Computed values

compound, symmetry, case, method, remark, result
orthorhombic Ba2Cu3Si5, "Ibam, No. 72", -, r²SCAN, -, plasma frequency 3.26 eV; rms Fermi velocity 6.19 ×10⁵ m/s; resistivity times mean free path 31.1 ×10⁻¹⁶ Ω m²; lowest plasma frequency 2.56 eV; highest plasma frequency 4.07 eV; resistivity times mean free path along best axis 20.1 ×10⁻¹⁶ Ω m²
tetragonal Ti2FePdSb2, "I-42d, No. 122", -, r²SCAN, -, mean on site force constant (Ti) 141 N/m; mean on site force constant (Fe) 185 N/m; mean on site force constant (Pd) 176 N/m; mean on site force constant (Sb) 191 N/m
Hf3FeN, Cmcm, (130) surface, RPBE, "on (130), next to Fe and Hf", barrier to splitting adsorbed N2 in RPBE 0.76 eV
Ag3GeF7, R3m, "+3% uniaxial strain along [11-20], other dimensions held", GGA-PBEsol, -, electron effective mass 0.44 m_e
rhombohedral Mn2TiSnO6, "R3, No. 146", -, r²SCAN+U, -, Curie temperature 22 K; mean field temperature 44 K; Curie Weiss temperature -92 K; magnon bandwidth 5.6 meV
Cu2CdSnSeS3, Cm, -, HSE06 + spin-orbit coupling, -, undoped conductivity over relaxation time (600 K) 0.00038 ×10¹⁸ per Ω m s; undoped conductivity over relaxation time (900 K) 0.017 ×10¹⁸ per Ω m s
Hf3Ir5B2, P4/mbm, -, r²SCAN + spin-orbit coupling, "The undoped crystal's own electrons and holes change the coefficient by 10 μV/K or more up to 10²¹ per cm³ at 300 K, up to 10²¹ at 600 K and up to 10²¹ at 900 K, and the second set's often at heavier doping and lower temperature too. Those values, of which some even have their sign reversed, hang on the overlap, and on giving electrons and holes the same relaxation time. r2SCAN can close a real gap. HSE06 gives these bands no gap", "undoped Seebeck coefficient (a, 300 K) -35 μV/K; undoped Seebeck coefficient (a, 600 K) -62 μV/K; undoped Seebeck coefficient (a, 900 K) -75 μV/K; undoped Seebeck coefficient (c, 300 K) 1 μV/K; undoped Seebeck coefficient (c, 600 K) 0 μV/K; undoped Seebeck coefficient (c, 900 K) -2 μV/K"
monoclinic SrEu(CN2)I2, "Cm, No. 8", -, r²SCAN, -, quadrupole coupling size (Eu) 171 MHz; highest NQR line (Eu) 47.4 MHz; field gradient Vzz (C) -4.17 ×10²¹ V/m²; field gradient's asymmetry (C) 0.05
RbK2SbBr8, P-1, -, r²SCAN+rVV10, -, "electrons per atom (filled shells, Sb 5p) 2.4; electrons per atom (filled shells, Br 4p) 5.4; band centre from the valence band top (filled shells, Br 4p) -1.64 eV"
triclinic Cr12BP3, "P1, No. 1", -, r²SCAN, -, resistivity times mean free path along worst axis 109 ×10⁻¹⁶ Ω m²; spin polarisation of current -33 %
orthorhombic Sc6PtAl5, "Cmmm, No. 65", -, r²SCAN, -, states at the Fermi level per eV per atom of its element (Sc 3d) 0.68; states at the Fermi level per eV per atom of its element (Pt 5d) 0.74; states at the Fermi level per eV per atom of its element (Al 3p) 0.18
Ba2ScSbO6, Fm-3m, K on Ba's site, DD-RSH-CAM, further charges may be stable, transition level above valence band (0/-1) 1.20 eV; transition level below conduction band (0/-1) 5.64 eV